Simulation summary

Formula  Symmetry  Method  Result
potassium tin trichloride  Pnma  r²SCAN+rVV10  calculated minimum direct band gap 3.54 eV; calculated band-gap energy (incl. SOC) 3.36 eV
Cs2(OH)I  P21/m  HSE06  calculated minimum direct band gap 4.72 eV; calculated band-gap energy (incl. SOC) 4.53 eV; calculated spin-orbit-corrected direct band-gap energy 4.55 eV